Simulation summary

crystal, symmetry, theory, remark, result
HfRu3B, #221, mBEEF, -, cell volume V 67.05 Å³; number of atoms in the cell 5; volume per atom 13.41 Å³
FeNi4Al3, Cmmm, DFT-r2SCAN, not the ground state; doubtful, cell volume V 186.8 Å³; number of atoms in the cell 16
Ba2PCl, #166, HSEsol, -, cell volume V (hexagonal axes) 411.5 Å³; number of atoms in the cell 12
Cd3HgS4, #115, PET-OMAD-S (machine-learned potential), -, cell volume V 199.0 Å³; number of formula units Z 1
FeCoGeSi, #4, rSCAN, -, cell volume V 91.87 Å³; number of formula units Z 2; volume per atom 11.48 Å³
lithium metaplumbate (Li2PbO3), #15, DFT-PBE, -, cell volume V (Z = 4) 267.0 Å³
Ca3Ni7Cu2, #166, DFT-r2SCAN, -, "cell volume V (hexagonal axes, 36 atoms) 517.3 Å³"
RbPbVO5, #15, DFT-r2SCAN, -, cell volume V 507.5 Å³; number of formula units Z 4
Y2CO, #166, BLYP, -, "cell volume V (hexagonal axes, 12 atoms) 192.3 Å³"
Sn2SSe3, C2/m, rVV10, -, cell volume V 630.4 Å³; number of formula units Z 4; volume per atom 26.27 Å³
CoF3, Fd-3m, r2SCAN+rVV10, -, cell volume V 1009 Å³; number of formula units Z 16
ZrTiAg2Si4, #99, DFT-HSE06, -, cell volume V 128.2 Å³; number of formula units Z 1; volume per atom 16.03 Å³